First-principles data

Ni3Co3Ru [#107] was studied in PBEsol+DMFT, where its electronic heat capacity coefficient γ equals 114.17 mJ/(mol K²).
Within PBEsol+DMFT, AlAuNb [#194] is found to have an electronic heat capacity coefficient γ of 6.294 mJ/(mol K²).
Within PBEsol+DMFT, NbB4 [#12] is found to have an electronic heat capacity coefficient γ of 3.750 mJ/(mol K²).
V2NiS4 [#12] was studied in PBEsol+DMFT, where its electronic heat capacity coefficient γ equals 17.892 mJ/(mol K²).
GaNiV [#107] was studied in PBEsol+DMFT, where its electronic heat capacity coefficient γ equals 6.444 mJ/(mol K²).
Within PBEsol+DMFT, Sn2Ti2Sc2N [#139] is found to have an electronic heat capacity coefficient γ of 14.931 mJ/(mol K²).
FeCuS2 [#115] was studied in PBEsol+DMFT, where its electronic heat capacity coefficient γ equals 20.204 mJ/(mol K²).
Within PBEsol+DMFT, NiSb2Se6 [C2/m] is found to have an electronic heat capacity coefficient γ of 10.548 mJ/(mol K²).
Ti2TaHfN4 [#47] was studied in PBEsol+DMFT, where its electronic heat capacity coefficient γ equals 8.728 mJ/(mol K²).
Nb3Ru4Cu [I4/mmm] was studied in PBEsol+DMFT, where its electronic heat capacity coefficient γ equals 6.592 mJ/(mol K²).
Within PBEsol+DMFT, Fe4YSi2 [#136] is found to have an electronic heat capacity coefficient γ of 57.246 mJ/(mol K²).
Ni2Co3Fe [#156] was studied in PBEsol+DMFT, where its electronic heat capacity coefficient γ equals 71.58 mJ/(mol K²).